Simulation summary

According to r2SCAN+rVV10, LiSc2Br6 (C2/c, no. 15) has an E_f of -1.83 eV per atom.